Computed values

With r2SCAN+rVV10, we obtain for SiTe2 (Fdd2) a volume of the conventional unit cell of 2547 Å³ and a number of formula units Z of 24. Calculations on Cd2OS (Cm) with DFT (PBEsol) yield a volume of the unit cell of 316.4 Å³, a number of atoms in the cell of 16 and a volume per atom of 19.77 Å³. Calculations on Mo3Sn2V6Zn (Immm) with r2SCAN meta-GGA (remark: doubtful) yield a unit cell volume of 371.0 Å³ and a number of formula units Z of 2. Calculations on calcite-type AlBO3 (R-3c) with r2SCAN meta-GGA yield a unit-cell volume (hexagonal axes) of 237.4 Å³, a number of atoms in the cell of 30 and a volume per atom of 7.913 Å³.